We ran DFT-LDA on Mo2SbP [P-6m2] (on the lattice of Mo2AsP) and found that its density of states within about 0.2 eV of the Fermi energy is 0.464 states/eV per atom and its avg. Fermi velocity v<sub>F</sub> is 5.669 10⁵ m/s.
When tetragonal HfZrCAs [#123] is calculated with DFT (PBE), the density of states within about 0.2 eV of the Fermi energy is 0.330 states/eV per atom and the avg. Fermi velocity v<sub>F</sub> is 7.224 10⁵ m/s.
We ran r2SCAN meta-GGA on cubic TiRu [#221] (fixed ZrRu cell) and found that its density of states within about 0.2 eV of the Fermi energy is 0.242 states/eV per atom.
We ran DFT (PBEsol) on tetragonal NbRu<sub>2</sub> [#139] (fixed MoRu<sub>2</sub> cell) and found that its density of states within about 0.2 eV of the Fermi energy is 0.900 states/eV per atom, its avg. Fermi velocity v<sub>F</sub> is 4.117 10⁵ m/s, its polarization-averaged intraband plasma energy is 6.162 eV, its intraband plasma frequency ω<sub>p</sub> (E ∥ ab) is 6.948 eV, its Drude plasma energy ħω_p along the c axis is 4.167 eV and its (ρλ)_avg over directions is 7.030 10⁻¹⁶ Ω m².